DFT results

r²SCAN predicts that Mg₂HgS₃ (Fdd2) has a bulk modulus of 59 GPa.